| Formula | Space group | System | Functional | E_vac − E_F [eV] |
|---|---|---|---|---|
| ScB2C2 | Pbam | (010) face, top layer a half layer of BC, then Sc | r2SCAN | 3.2 |